Computed values

Within r2SCAN meta-GGA, MnAgAu (I4mm) is found to have an average volume per atom of 16.7 Å³ per atom.
NaIrTe2 (P-3m1) was studied in PET-OMAD-S (machine-learned potential), where its average volume per atom equals 24.9 Å³ per atom.
La2Pd5Ga3 (Ibam) was studied in r2SCAN meta-GGA, where its average volume per atom equals 19.4 Å³ per atom.
Ag3GaSiO5 (P1) was studied in r2SCAN meta-GGA, where its average volume per atom equals 14.6 Å³ per atom.